First-principles data

Q: What does PBEsol+DMFT give for Hf5CrCo4 (P4/mmm)?
A: The highest long-lived on-site d-electron moment in the paramagnetic (PM) phase is 1.664 μ_B, the maximum instantaneous local moment of a d shell is 2.535 μ_B and the m*/m_band is 2.066.

Task: estimate the hybrid DFT (HSE06) result for wurtzite CdTe (P63mc).
Answer: Heyd–Scuseria–Ernzerhof (HSE06) bulk modulus B 39 GPa, shear modulus (HSE06) 15 GPa, elastic modulus E at the HSE06 level 39 GPa, average acoustic velocity 1.81 km s⁻¹ and minimum shear modulus 12.3 GPa
When CdTe (F-43m) is measured, the shear modulus is 14.2 GPa and the Young's modulus is 38.1 GPa (literature aggregate value). When CdTe (cubic, F-43m) is measured, the bulk modulus is 42.4 GPa (298 K).

Task: estimate the r²SCAN shifted to the HSE06 gap + SOC result for KPaGeO5 (C2/c).
Answer: RI (long-wavelength limit) 1.77, ε∞ 3.15, real part of the complex refractive index at 589 nm 1.80, birefringence in the long-wavelength limit 0.054, birefringence at 589 nm 0.058 and Abbe number 43

Task: estimate the r²SCAN + SOC result for CdZnTeSe (R3m).
Answer: intrinsic carrier concentration at 600 K 6.5e+14 cm⁻³ and intrinsic carrier concentration at 900 K 3.4e+16 cm⁻³

Task: estimate the r²SCAN+rVV10 result for Fm-3m InTe(111) on P6_3/mcm Y5Si3(0001).
Answer: work per unit area to separate the interface into two free surfaces 2.38 J/m², closest atomic contact across the interface 2.97 angstrom and contact potential difference Φ(InTe) − Φ(Y5Si3) 2.58 eV

Task: estimate the DFT (r2SCAN) result for Sr2VH6 (Fm-3m).
Answer: hull distance 0.0 meV atom⁻¹, cohesive energy 3.05 eV atom⁻¹ and theoretical density 3.40 g/cm^3

Task: estimate the r²SCAN+rVV10 result for C3H9Cl4SSb (C2/c).
Answer: average Bader volume of Sb 20.3 Å^3, average Bader volume of C 11.4 Å^3, average Bader volume of H 5.9 Å^3, average Bader volume of S 16.9 Å^3 and average Bader volume of Cl 32.2 Å^3

Q: What does DFT (r2SCAN) give for Ca2AlRhO6 (P21/c)?
A: The density of states at the Fermi level is 0.33 per eV per atom.

Task: estimate the DFT (PBEsol) result for ScPt2In (P4/mmm) (remark: without LO-TO splitting).
Answer: top zone-centre optical mode 297 1/cm

Q: What does DFT (r2SCAN) give for Bi3ScO6 (Ia-3)?
A: The atomic volume is 15.8 Å^3/atom.

Q: What does r²SCAN shifted to the HSE06 gap give for RbLiMgS2 (I-4m2)?
A: The refractive index at 589 nm (E ⊥ c) is 1.97 and the c-axis refractive index at 589 nm is 1.95.

Task: estimate the DFT (r2SCAN) result for Zr6CoAs2 (P-62m).
Answer: unscreened Drude plasma energy 3.25 eV, minimum unscreened plasma energy over polarizations 2.13 eV, lowest-energy plasmon 18.32 eV, fraction of incident sunlight absorbed by an opaque specimen 43 %, visible transmittance T_vis at a film thickness of 10 nm 23 % and width of the hyperbolic region 0.00 eV

Task: estimate the r²SCAN+rVV10 result for P-62m Yb3Si5(10-10) on Pmn2_1 Cu2CdSiSe4(010) (remark: this method failed a lab check: work of separation).
Answer: work per unit area to separate the interface into two free surfaces 1.27 J/m²

Task: estimate the r²SCAN+rVV10 result for CsRbBr2 (P4/mmm).
Answer: hull distance 4 meV atom⁻¹, cohesive energy 3.16 eV atom⁻¹ and theoretical density 4.33 g/cm^3

Q: What does DFT (PBEsol) give for LaCo2Al9 (P6/mmm)?
A: The theoretical density is 4.09 g/cm^3, the E_hull (compound itself excluded from the hull) is 2 meV atom⁻¹ and the N(EF) is 0.31 per eV per atom.

Task: estimate the r²SCAN with HSE06 band edges result for a W_{Ta} center in TlTaS3 (Pnma).
Answer: charge-state transition level (+1/0) referenced to the VBM 0.73 eV and charge-state transition level (+1/0) under the CBM 0.36 eV

Task: estimate the hybrid DFT (HSE06) result for Tb6Br7 (C2/m) (remark: 4f moments left out).
Answer: max abs(m) in Tb atomic spheres 0.31 μ_B

Q: What does DFT (r2SCAN) give for Ba2ZrIrO6 (Fm-3m)?
A: The main component Vzz of the EFG tensor at Ba is 0.00 ×10²¹ V/m², the main component Vzz of the EFG tensor at Zr is 0.00 ×10²¹ V/m², the main component Vzz of the EFG tensor at Ir is 0.00 ×10²¹ V/m², the main component Vzz of the EFG tensor at O is 7.56 ×10²¹ V/m², the O quadrupolar asymmetry parameter ηQ is 0.00 and the magnitude of the O quadrupole coupling constant is 4.68 MHz.

Task: estimate the RPA+ on r²SCAN's orbitals result for Co_{i} diffusion in zinc-blende InP (+1 charge state, unpaired electrons: 2) (remark: The search reached its limit of time before it had tried every likely hop, so a lower path is likelier than usual).
Answer: migration energy barrier for 3D percolation 0.45 eV

Task: estimate the DFT (r2SCAN) result for TiMoN (P4/nmm).
Answer: atomic volume 11.8 Å^3/atom

Task: estimate the DFT (PBEsol) result for Mg3PBr3 (Pm-3m).
Answer: elastic modulus C44 30.56 GPa, ν_VRH 0.230, polycrystalline longitudinal sound velocity 5.110 km s⁻¹, vt (polycrystal) 3.027 km s⁻¹ and θD from elastic constants 353.9 K

Q: What does GW (G₀W₀@r²SCAN) give for Cu2MgSiS4 (Pmn2_1)?
A: The Z_VBM is 0.72 and the Z factor at the conduction band edge is 0.80.

Q: What does HSE06+D3(BJ) give for α-As (uniaxial ε_[11-20] = -3%, ε⊥ = 0)?
A: The lowest zone-centre optic mode frequency (negative when imaginary) is 188.3 1/cm.

Task: estimate the hybrid DFT (HSE06) result for Nb2Pt (P4/nmm).
Answer: theoretical band gap Eg 0.00 eV
As measured, Nb2Pt (P42/mnm) has a band gap of 0 eV (a metal, no gap).